{"compound": "rhombohedral YInTeS", "space_group": "R3m", "method": "r²SCAN+rVV10 and r²SCAN", "hole Fröhlich parameter αh": 0.835, "hole polaron stabilization energy [meV]": 20, "polaron-renormalized hole effective mass [mₑ]": 0.33, "average ħω_LO [meV]": 24}
{"compound": "orthorhombic ordered Sr0.75Ca0.25O", "space_group": "Cmmm", "method": "r2SCAN meta-GGA", "hole Fröhlich parameter αh": 4.51, "hole polaron stabilization energy [meV]": 285, "polaron-renormalized hole effective mass [mₑ]": 6.3, "average ħω_LO [meV]": 59}
{"compound": "rhombohedral Ti2Fe3As2", "space_group": "R3m", "method": "r2SCAN meta-GGA", "hole Fröhlich parameter αh": 0.295, "hole polaron stabilization energy [meV]": 14, "polaron-renormalized hole effective mass [mₑ]": 0.85, "average ħω_LO [meV]": 46}
{"compound": "orthorhombic ordered W0.5Mo0.5S2", "space_group": "Cmm2", "method": "r²SCAN+rVV10 and r²SCAN", "hole Fröhlich parameter αh": 0.009, "hole polaron stabilization energy [meV]": 0.38, "polaron-renormalized hole effective mass [mₑ]": 0.76, "average ħω_LO [meV]": 42}
{"compound": "HfZr3O8", "space_group": "P1", "method": "r2SCAN meta-GGA", "hole Fröhlich parameter αh": 3.29, "hole polaron stabilization energy [meV]": 268, "average ħω_LO [meV]": 78}
{"compound": "orthorhombic SiNF", "space_group": "Pmn2_1", "method": "r²SCAN+rVV10 and r²SCAN", "hole Fröhlich parameter αh": 2.73, "hole polaron stabilization energy [meV]": 271, "polaron-renormalized hole effective mass [mₑ]": 3.6, "average ħω_LO [meV]": 96}
{"compound": "trigonal W3MoSe6S2", "space_group": "P3m1", "method": "r²SCAN+rVV10 and r²SCAN", "hole Fröhlich parameter αh": 0.020, "hole polaron stabilization energy [meV]": 0.68, "polaron-renormalized hole effective mass [mₑ]": 0.86}
{"compound": "monoclinic Ba6SeS5", "space_group": "C2/m", "method": "r²SCAN+rVV10 and r²SCAN", "hole Fröhlich parameter αh": 3.03, "hole polaron stabilization energy [meV]": 95, "polaron-renormalized hole effective mass [mₑ]": 1.8, "average ħω_LO [meV]": 30}
{"compound": "trigonal Cs2TiF6 (cesium hexafluorotitanate(IV))", "space_group": "P-3m1", "method": "r2SCAN meta-GGA", "hole Fröhlich parameter αh": 27.4, "average ħω_LO [meV]": 32}
{"compound": "triclinic FeGe4P4", "space_group": "P1", "method": "r2SCAN meta-GGA", "hole Fröhlich parameter αh": 0.336, "hole polaron stabilization energy [meV]": 13, "polaron-renormalized hole effective mass [mₑ]": 2.4, "average ħω_LO [meV]": 38}
{"compound": "monoclinic BaS2 (barium disulfide)", "space_group": "C2/c", "method": "r²SCAN+rVV10 and r²SCAN", "hole Fröhlich parameter αh": 3.85, "hole polaron stabilization energy [meV]": 98, "average ħω_LO [meV]": 24}
{"compound": "tetragonal ordered Ga0.5Al0.5P", "space_group": "I-42d", "method": "r2SCAN meta-GGA", "hole Fröhlich parameter αh": 0.304, "hole polaron stabilization energy [meV]": 16, "average ħω_LO [meV]": 54}